Calculated properties

r2SCAN meta-GGA gives AgZn3C4O12 [C2, monoclinic] a hole mass (at 12° from [10−1]) of 2.6 m_e, a hole mass (along b) of 3.6 m_e and a hole mass (along [101]) of 8.8 m_e.

HSE06 hybrid DFT gives Nb2LaCs3O8 [P-3m1, trigonal] a calculated band gap of 5.91 eV.

r2SCAN+rVV10 gives In2Li5SbTe2S6 [P2, monoclinic] a magnetic moment of 0.00 μB/atom.

r2SCAN+rVV10 predicts that Pd3AgCl8 [C2/m, monoclinic] has a nearest neighbours (Pd–Cl) of 2.30 Å and a nearest neighbours (Ag–Cl) of 2.44 Å.